{"compound": "BiZn2VO6", "space_group": "P-1, no. 2", "system": "neutral zinc-site vacancy, Wyckoff position 2i (0.28, 0.39, 0.67), Zn-rich limit", "method": "r²SCAN", "change of net moment [μB]": 0.0}
{"compound": "FeSbO2F2", "space_group": "C2/c, no. 15", "system": "neutral fluorine-site vacancy, F-rich", "method": "r²SCAN+U", "change of net moment [μB]": 1}